Simulation summary

1. CsBr [P63/mmc]: PBEsol unit cell volume (4 atoms) 185.7 Å³
2. YZn17Al [R3m]: r2SCAN unit cell volume (hexagonal axes, 57 atoms) 876.7 Å³